- PtGaSi [F-43m], wavelength: 633, thickness: 10: PBEsol least plasma energy over polarisations 7.10 eV, reflectance at 633 nm 53 %, plasmonic quality −ε1/ε2 at 633 nm 0.36, lightness L* 76, redness a* 1, yellowness b* 6
- CaAl2TaN4 [P-3m1]: r²SCAN+rVV10 least plasma energy over polarisations 0.19 eV, share of sunlight that a flat surface absorbs 60 %, plasmonic quality −ε1/ε2 at 1550 nm 5.34, reflectance at 1550 nm 69 %, transmittance of daylight through a film 10 nm thick 88 %, contrast of the reflectance between polarisations at 1550 nm 76 points
- URu3C [Pm-3m], wavelength: 633, thickness: 10: PBEsol least plasma energy over polarisations 3.78 eV, ratio of the second-greatest to the greatest of the three principal plasma energies 1, reflectance at 633 nm 52 %, plasmonic quality −ε1/ε2 at 633 nm 0.00, lightness L* 79, redness a* -2
- Li2PdGe [F-43m], wavelength: 633, thickness: 10: PBEsol least plasma energy over polarisations 7.36 eV, ratio of the second-greatest to the greatest of the three principal plasma energies 1, width of the clear window above the lowest plasmon 0.00 eV, reflectance at 633 nm 90 %, plasmonic quality −ε1/ε2 at 633 nm 5.12, lightness L* 91
- BaN2 [I4/mmm]: r²SCAN+D3 least plasma energy over polarisations 4.34 eV, share of sunlight that a flat surface absorbs 18 %
- Zr3CN2 [P-3m1], wavelength: 800, thickness: 10: PBEsol least plasma energy over polarisations 7.17 eV, ratio of the second-greatest to the greatest of the three principal plasma energies 1, reflectance at 800 nm 90 %, plasmonic quality −ε1/ε2 at 800 nm 4.69, lightness L* 64, redness a* 27
- Mg3Hg2 [P4/mbm], wavelength: 250, thickness: 10: PBE least plasma energy over polarisations 6.73 eV, reflectance at 250 nm 78 %, plasmonic quality −ε1/ε2 at 250 nm 3.22, lightness L* 92, redness a* -2, yellowness b* -3
- covellite CuS [P63/mmc]: r²SCAN+rVV10 least plasma energy over polarisations 1.46 eV, share of sunlight that a flat surface absorbs 59 %, plasmonic quality −ε1/ε2 at 633 nm 0.00, reflectance at 633 nm 12 %
- Ti4CNF4 [P2/m]: r²SCAN+rVV10 least plasma energy over polarisations 0.18 eV, share of sunlight that a flat surface absorbs 43 %, plasmonic quality −ε1/ε2 at 633 nm 0.00, reflectance at 633 nm 54 %, contrast of the reflectance between polarisations at 633 nm 16 points
- SrMgCd2 [Cmcm], wavelength: 300, thickness: 10: PBE least plasma energy over polarisations 3.77 eV, reflectance at 300 nm 52 %, plasmonic quality −ε1/ε2 at 300 nm 0.84, lightness L* 89, redness a* 2, yellowness b* 6
- BaCaGe4 [P6/mmm], wavelength: 800, thickness: 10: PBEsol least plasma energy over polarisations 2.85 eV, reflectance at 800 nm 56 %, plasmonic quality −ε1/ε2 at 800 nm 0.31, lightness L* 78, redness a* 0.00, yellowness b* 7
- SrMgPd [P4/nmm], wavelength: 800, thickness: 10: PBEsol least plasma energy over polarisations 2.86 eV, ratio of the second-greatest to the greatest of the three principal plasma energies 1, reflectance at 800 nm 75 %, plasmonic quality −ε1/ε2 at 800 nm 1.01, lightness L* 82, redness a* 6
- LiBa4O3 [R-3m]: r²SCAN least plasma energy over polarisations 0.83 eV, share of sunlight that a flat surface absorbs 51 %
- Rb2Na3Mg2Sb6 [P4mm]: r²SCAN least plasma energy over polarisations 0.06 eV, share of sunlight that a flat surface absorbs 40 %, plasmonic quality −ε1/ε2 at 555 nm 0.00, reflectance at 555 nm 64 %, contrast of the reflectance between polarisations at 555 nm 61 points
- CdIn2 [I4/mmm], wavelength: 4000, thickness: 10: r²SCAN least plasma energy over polarisations 9.97 eV, ratio of the second-greatest to the greatest of the three principal plasma energies 1, reflectance at 4000 nm 98 %, plasmonic quality −ε1/ε2 at 4000 nm 2.44, lightness L* 96, redness a* 0.00
- BaSrPt [Pnma]: r²SCAN least plasma energy over polarisations 1.73 eV, share of sunlight that a flat surface absorbs 45 %, plasmonic quality −ε1/ε2 at 633 nm 0.77, reflectance at 633 nm 61 %, transmittance of daylight through a film 10 nm thick 56 %, contrast of the reflectance between polarisations at 633 nm 7 points
- CaInN [P4/nmm], wavelength: 633, thickness: 10: r²SCAN+rVV10 least plasma energy over polarisations 1.32 eV, reflectance at 633 nm 42 %, plasmonic quality −ε1/ε2 at 633 nm 0.00, lightness L* 67, redness a* -1, yellowness b* 8
- Y3H4O2 [I4/mmm], wavelength: 633, thickness: 10: PBE least plasma energy over polarisations 1.68 eV, width of the clear window above the lowest plasmon 0.86 eV, reflectance at 633 nm 5 %, plasmonic quality −ε1/ε2 at 633 nm 0.00, lightness L* 37, redness a* -4
- NeHfCl3 [P63/mmc]: r²SCAN+rVV10 least plasma energy over polarisations 0.27 eV, share of sunlight that a flat surface absorbs 70 %, plasmonic quality −ε1/ε2 at 633 nm 0.00, reflectance at 633 nm 35 %
- Ca2ScS3 [P-3m1]: r²SCAN least plasma energy over polarisations 1.40 eV, share of sunlight that a flat surface absorbs 66 %, transmittance of daylight through a film 200 nm thick 37 %
- PdPtIn2 [Fm-3m], wavelength: 800, thickness: 10: PBEsol least plasma energy over polarisations 7.63 eV, ratio of the second-greatest to the greatest of the three principal plasma energies 1, reflectance at 800 nm 86 %, plasmonic quality −ε1/ε2 at 800 nm 3.20, lightness L* 72, redness a* 1
- PdTe [Fm-3m], wavelength: 633, thickness: 10: PBEsol least plasma energy over polarisations 8.65 eV, reflectance at 633 nm 88 %, plasmonic quality −ε1/ε2 at 633 nm 3.82, lightness L* 90, redness a* 1, yellowness b* 35
- PbY2Th2O6 [I4/mmm]: r²SCAN least plasma energy over polarisations 0.02 eV, share of sunlight that a flat surface absorbs 57 %
- BaMo3N6 [P6322]: r²SCAN least plasma energy over polarisations 1.27 eV, share of sunlight that a flat surface absorbs 66 %, transmittance of daylight through a film 200 nm thick 2 %, ratio of the second-greatest to the greatest of the three principal plasma energies 1, reflectance at 555 nm 23 %, plasmonic quality −ε1/ε2 at 555 nm 0.00
- LiMgGa [P-62m], wavelength: 350, thickness: 10: PBEsol least plasma energy over polarisations 4.31 eV, ratio of the second-greatest to the greatest of the three principal plasma energies 0.72, reflectance at 350 nm 77 %, plasmonic quality −ε1/ε2 at 350 nm 1.78, lightness L* 89, redness a* -1
- KHfS2 [R-3m]: r²SCAN+rVV10 least plasma energy over polarisations 1.25 eV, share of sunlight that a flat surface absorbs 58 %, plasmonic quality −ε1/ε2 at 633 nm 0.00, reflectance at 633 nm 12 %
- cubic sodium tungsten bronze (NaWO3): r²SCAN least plasma energy over polarisations 5.40 eV, share of sunlight that a flat surface absorbs 22 %, transmittance of daylight through a film 200 nm thick 3 %
- Cs6CdC48 [P2/m], wavelength: 633, thickness: 10: PBEsol least plasma energy over polarisations 0.75 eV, ratio of the second-greatest to the greatest of the three principal plasma energies 0.94, width of the clear window above the lowest plasmon 0.56 eV, reflectance at 633 nm 37 %, plasmonic quality −ε1/ε2 at 633 nm 0.00, lightness L* 42
- MgZn7 [P-6m2], wavelength: 532, thickness: 10: PBEsol least plasma energy over polarisations 7.27 eV, reflectance at 532 nm 88 %, plasmonic quality −ε1/ε2 at 532 nm 2.30, lightness L* 95, redness a* 0.00, yellowness b* -1
- Th2Al2C3 [C2/m], wavelength: 633, thickness: 10: r²SCAN least plasma energy over polarisations 1.33 eV, reflectance at 633 nm 48 %, plasmonic quality −ε1/ε2 at 633 nm 0.00, lightness L* 72, redness a* 2, yellowness b* 2
- NaLi3Au2In2 [P-4m2]: r²SCAN least plasma energy over polarisations 6.49 eV, share of sunlight that a flat surface absorbs 21 %, plasmonic quality −ε1/ε2 at 633 nm 3.60, reflectance at 633 nm 87 %, transmittance of daylight through a film 10 nm thick 63 %
- Lu2Ni2Pb [Cmmm], wavelength: 633, thickness: 10: r²SCAN+rVV10 least plasma energy over polarisations 2.90 eV, ratio of the second-greatest to the greatest of the three principal plasma energies 0.93, reflectance at 633 nm 55 %, plasmonic quality −ε1/ε2 at 633 nm 0.21, lightness L* 76, redness a* 6